r2SCAN+rVV10 gives Na2Ca2N (sodium calcium nitride) [P-3m1] a cell volume of 284.8 Å³, a number of atoms in the cell of 10 and a volume per atom of 28.48 Å³. DFT (PBEsol) predicts that HfNb4N5 (hafnium niobium nitride) [C2/m] has a cell volume (20 atoms) of 213.7 Å³.